DFT results

Calculations on a Cs dopant on a Fr site (Cs_Fr) in Cu₃FrNa₂P₂ (R-3m) (1 out of 4) with PBEsol yield a substitutional energy of -0.20 eV. Calculations on InRb₂Sr (P4/mmm) with HSE06 (remark: doubtful) yield an electronic density of states near the Fermi level (within about 0.2 eV) of 1.114 states/eV per atom and an average Fermi velocity of 2.827 10⁵ m/s. Calculations on FeMg₃₀MnO₃₂ (P4/mmm) with r2SCAN+U yield a V/N of 9.4 Å³/atom. With r2SCAN, we obtain for a (11-20)-oriented surface of Co₃NiRu₂ (P3m1) (d_slab = 5.2 Å) (remark: doubtful: it includes the strain energy of another functional's geometry) a surface energy per unit area of 2.69 J m⁻². With r2SCAN, we obtain for Ag₂Au₂Pd₂Pt (C2/m) a Fermi-level DOS including spin-orbit effects of 0.41 per eV per atom. Calculations on β-CN₂Sr (r2SCAN-optimized structure) with CAM-B3LYP yield a calculated bandgap of 7.18 eV. With r2SCAN, we obtain for Ag₅Sb (Cmmm) a plasma frequency of 6.21 eV, a root mean square (RMS) electron velocity on the Fermi surface of 10.2 ×10⁵ m/s, a resistivity–mean free path product (ρλ) of 13.6 ×10⁻¹⁶ Ω m², a lowest Drude plasma frequency of 5.81 eV, a largest intraband plasma frequency of 6.57 eV and a ρλ product along the best axis of 12.2 ×10⁻¹⁶ Ω m². Calculations on BeO₃Zn₂ (P2₁) with r2SCAN yield a V/N of 9.9 Å³/atom. With r2SCAN with HSE06 band edges, we obtain for a Cl dopant on an O site (Cl_O) in Ag₁₀O₁₃Si₄ (P-1) (2i site at (0.18, 0.12, 0.22)) (remark: further charges may be stable) a charge-state transition level (0/+) referenced to the VBM of 1.58 eV and a donor ionization energy (0/+) of 0.05 eV. With HSE06 with spin–orbit coupling, we obtain for n-type carriers in FO₃SeY (P2₁/m) a Seebeck coefficient at 600 K and a carrier concentration of 1e+18 cm⁻³ of -679 μV/K, a Seebeck coefficient at 600 K and a carrier concentration of 1e+19 cm⁻³ of -480 μV/K, a Seebeck coefficient at 600 K and a carrier concentration of 1e+20 cm⁻³ of -286 μV/K and a Seebeck coefficient at 600 K and a carrier concentration of 1e+21 cm⁻³ of -116 μV/K. With r2SCAN, we obtain for Ga₅Rh₆Zn (Cmmm) an elastic tensor component C44 of 95.9 GPa, an elastic tensor component C55 of 96.5 GPa and an elastic tensor component C66 of 88.2 GPa. With HISS, we obtain for LaMnO₆Sb (P312) a calculated maximum bandgap in the neighbourhood of the Fermi energy of 4.866 eV, a calculated energy of the lowest unoccupied state relative to the highest occupied state of 4.866 eV and a maximum site-projected spin moment of 2.799 μB.